Simulation summary

Crystal	Space group	System	Functional	Third-order anharmonic force in classically sampled thermal configurations as a percent of the harmonic force	4ph percentage of the scattering rate of heat-carrying modes	off-diagonal contribution to lattice thermal conductivity in percent
double perovskite strontium yttrium tantalate	-	at 300 K	DFT-r2SCAN	15	11	16
MoCrSiO6	P4_2nm, no. 102	at 300 K	r2SCAN+U	12	2	1